compound; symmetry; functional; unit cell volume [Å³]; number of atoms in the cell; volume per atom [Å³]
trigonal BC2Nb; P3m1; PET-OMat-S (machine-learned potential); 83.46; 8; 10.43